First-principles data

Task: estimate the GGA-PBEsol result for the (110) surface of La2FeGe4 in Amm2 (7.6 Å film) (remark: doubtful).
Answer: ⟨d_NN⟩ 2.583 Å, film thickness t from the outermost nuclear positions 6.105 Å and minimum distance between any two atoms 2.280 Å